{"compound": "In2AlAsSb2", "space_group": "#22", "method": "MACE-MPA-0 (machine-learned potential)", "cell volume [Å³]": 604.2, "number of formula units Z": 4}
{"compound": "IrNi4Ag3", "space_group": "P3m1", "method": "PBEsol", "cell volume [Å³]": 106.8, "number of atoms in the cell": 8, "volume per atom [Å³]": 13.35}
{"compound": "delafossite CoPdO2", "method": "r2SCAN+U", "cell volume (hexagonal axes) [Å³]": 123.1, "number of atoms in the cell": 12}
{"compound": "TiAg2In", "space_group": "#225", "method": "r2SCAN", "cell volume (Z = 4) [Å³]": 287.0, "volume per atom [Å³]": 17.94}
{"compound": "Ti4ZnGeC2", "space_group": "#187", "method": "PET-OMat-S (machine-learned potential)", "cell volume (Z = 1) [Å³]": 109.3, "volume per atom [Å³]": 13.67}
{"compound": "SrTiO3", "space_group": "#160", "method": "MACE-MPA-0 (machine-learned potential)", "cell volume (hexagonal axes, 15 atoms) [Å³]": 185.6, "volume per atom [Å³]": 12.37}
{"compound": "Re7CN2", "space_group": "#187", "method": "r2SCAN", "cell volume [Å³]": 117.7, "number of atoms in the cell": 10, "volume per atom [Å³]": 11.77}
{"compound": "Cd2ScBiO6", "space_group": "#146", "method": "HSE06", "cell volume (hexagonal axes, 30 atoms) [Å³]": 385.8, "volume per atom [Å³]": 12.86}
{"compound": "Al2B3N5", "space_group": "#119", "method": "PBEsol", "cell volume (20 atoms) [Å³]": 151.0, "volume per atom [Å³]": 7.551}
{"compound": "BaMg2Te2S", "space_group": "#44", "method": "r2SCAN", "cell volume [Å³]": 356.7, "number of atoms in the cell": 12, "volume per atom [Å³]": 29.73}
{"compound": "NaBaAlH6", "space_group": "#216", "method": "r2SCAN", "cell volume (36 atoms) [Å³]": 454.3, "volume per atom [Å³]": 12.62}
{"compound": "Cs5RbF6", "space_group": "#164", "method": "PBEsol", "cell volume (Z = 1) [Å³]": 307.7}